Formula; Symmetry; Theory; r²SCAN orientation-averaged coefficient of linear thermal expansion at 300 K [×10⁻⁶ K⁻¹]; Mean linear CTE (300–1000 K, r2SCAN) [×10⁻⁶ K⁻¹]; r2SCAN-calculated mean Grüneisen constant at 300 K; (∂P/∂T)_V at 300 K (r2SCAN) [MPa/K]; measured
Ba2YCu3O7; #47; r²SCAN, quasi-harmonic to first order; 14.4; 15.7; 1.84; 4.91; linear thermal expansion coefficient 14 10⁻⁶/K, Grüneisen parameter 3.1 (average value)